[r²SCAN+rVV10] ordered Cd0.5Hg0.5S (space group P2_1/m): unit cell volume = 194.9 Å³, number of atoms in the cell = 8
[DFT-PBEsol] Pd2Al (space group I4/mcm): unit cell volume (12 atoms) = 175.2 Å³
[DFT (r2SCAN)] AuCuSc2Te4 (space group I-42m): unit cell volume (Z = 2) = 506.7 Å³, volume per atom = 31.67 Å³
[DFT-PBEsol] Co2PdAl3 (space group P-3m1): unit cell volume (6 atoms) = 73.74 Å³
[rMS-RPBEl] Mg3PbSe4 (space group I-42m): unit cell volume (Z = 2) = 483.9 Å³, volume per atom = 30.24 Å³
[DFT (r2SCAN)] CoAl6Ge2 (space group P-6): unit cell volume = 146.5 Å³, number of formula units Z = 1, volume per atom = 16.28 Å³
[TM] Ta3W (space group Immm): unit cell volume (8 atoms) = 138.7 Å³
[rev-vdW-DF2] CdZn2WAs4 (space group I-42m): unit cell volume (Z = 2) = 396.3 Å³
[SCAN] Zn2STe (space group P3m1): unit cell volume = 94.30 Å³, number of formula units Z = 1
[DFT (r2SCAN)] Sc2PdIn (space group P4/mmm): unit cell volume (4 atoms) = 80.44 Å³
[hybrid DFT (HSE06)] YNi2Si2 (space group I4/mmm): unit cell volume = 147.5 Å³, number of atoms in the cell = 10, volume per atom = 14.75 Å³
[revTPSS] CoRuAl (space group I4mm): unit cell volume (Z = 2) = 74.51 Å³, volume per atom = 12.42 Å³
[DFT (r2SCAN)] Cr2Ta3O12 (space group P2/c): unit cell volume (Z = 4) = 1080 Å³
[SCAN] B3As2Sb (space group P3m1): unit cell volume (Z = 1) = 90.35 Å³
[DFT-PBE] Si7Ge (space group P-43m): unit cell volume (8 atoms) = 166.5 Å³, volume per atom = 20.81 Å³
[DFT (r2SCAN)] HgAsO3 (space group P-31m): unit cell volume = 157.1 Å³, number of formula units Z = 2, volume per atom = 15.71 Å³